Calculated properties

Cs3Co2Fe3O10 (space group I-42d); r2SCAN+U; cell volume 1418 Å³; number of atoms in the cell 72
CoAuCu2Sn4 (space group #156); LDA; volume of the unit cell 145.2 Å³; number of formula units Z 1
Li8O2Br3Cl (space group #38); PBEsol; volume of the conventional unit cell 399.6 Å³; number of atoms in the cell 28
HgWO4 (space group #15); r2SCAN; conventional cell volume 328.3 Å³; number of formula units Z 4; volume per atom 13.68 Å³
PdHgIn4 (space group #227); PBEsol; unit cell volume 2289 Å³; number of atoms in the cell 96; volume per atom 23.84 Å³
TlBiO4 (space group Pmc21); r2SCAN; unit cell volume 175.8 Å³; number of formula units Z 2
TaNb7 (space group I4/mmm); r2SCAN; cell volume V (16 atoms) 288.4 Å³; volume per atom 18.03 Å³
ordered Mg0.5Zn0.5O (space group #115); PBEsol+D3(BJ); unit-cell volume 46.95 Å³; number of atoms in the cell 4
HfWMn4 (space group #164); BLYP; cell volume V (Z = 2) 163.5 Å³
Ti6MoW3Al2 (space group I4mm); PBEsol; unit-cell volume 376.7 Å³; number of formula units Z 2
GeBi2S2Te2 (space group #119); PET-MAD-S 1.6 (machine-learned potential); conventional cell volume (14 atoms) 394.8 Å³
HfSnS4 (space group #10); r2SCAN+D3(BJ); unit cell volume 137.3 Å³; number of atoms in the cell 6